Computed values

r2SCAN+rVV10 run on Cs2Pd3Te4 (Fmmm) finished: CBM effective mass = 0.70 m₀
r²SCAN run on Ac2NpPuN6 (#14) finished: CBM effective mass = 3.50 m₀
MS-PBEl run on CeSnO4 (#129), superlattice, 2/2 stacking finished: CBM effective mass = 0.31 m₀
vdW-DF-cx run on Tl2GeSeTe (#11) finished: CBM effective mass = 0.20 m₀
r2SCAN+rVV10 run on CrSBr (#59) finished: CBM effective mass = 0.67 m₀
OFR2 run on Cd3Zn3S4Te2 (#156) finished: CBM effective mass = 0.13 m₀
r²SCAN run on RuP4 (#15) finished: CBM effective mass = 1.00 m₀
r2SCAN+rVV10 run on C9H10N2S (P-1) finished: CBM effective mass = 2.50 m₀
rev-vdW-DF2 run on CO2 (#136), pressurized to 1.5 GPa finished: CBM effective mass = 0.78 m₀
r²SCAN run on Zn4Sn3SiP8 (#5) finished: CBM effective mass = 0.37 m₀
r²SCAN run on La(SO4)Br (#12) finished: CBM effective mass = 25.00 m₀
PBEsol run on NaLiSrSiO4 (I-4) finished: CBM effective mass = 0.44 m₀
r²SCAN run on KNbTe2 (#194) (remark: doubtful) finished: CBM effective mass = 0.52 m₀
GLLB-SC run on scheelite-type ZrGeO4, -1% biaxial strain parallel to (001) finished: CBM effective mass = 0.89 m₀
r²SCAN run on BaSi2O2N2 (#60) finished: CBM effective mass = 0.67 m₀
r2SCAN+U run on perovskite TlMnF3 finished: CBM effective mass = 0.49 m₀
r²SCAN run on Fr2LuAgBr6 (Fm-3m) finished: CBM effective mass = 0.28 m₀
optB88-vdW run on NaYIn2Cl6 (R3) finished: CBM effective mass = 0.75 m₀
r2SCAN+rVV10 run on C18H6Mg3O12 (#148) finished: CBM effective mass = 4.80 m₀
LDA run on Ba3Sc2ZrS5O4 (P1) finished: CBM effective mass = 2.23 m₀
r2SCAN+rVV10 run on CsLiPbBr4 (#11) finished: CBM effective mass = 1.70 m₀
LAK run on CsNO2 (#38) (remark: doubtful) finished: CBM effective mass = 2.39 m₀
r2SCAN+rVV10 run on BaCaZnP2 (#36) finished: CBM effective mass = 0.51 m₀
vdW-DF2 run on MgCdZnSe3 (#1) finished: CBM effective mass = 0.10 m₀
r2SCAN+rVV10 run on La2ONAt (#12) finished: CBM effective mass = 0.49 m₀
r²SCAN run on m-MgB12C2 finished: CBM effective mass = 0.43 m₀
TASK run on Hg2Pb2SSeTe2 (#35) finished: CBM effective mass = 0.24 m₀
r²SCAN run on TlInMo2O8 (#62) finished: CBM effective mass = 3.90 m₀
r2SCAN+U run on MgMnO(AsO4) (#19) finished: CBM effective mass = 1.20 m₀
r2SCAN+rVV10 run on C15H17Cl2NO2 (#2) finished: CBM effective mass = 31.00 m₀
r²SCAN run on Y2(CN2)NCl (Cmmm) finished: CBM effective mass = 0.81 m₀
r2SCAN+D3(BJ) run on ScSb3Se4Te2 (#8), uniaxial strain ε = -3% along [010] finished: CBM effective mass = 0.33 m₀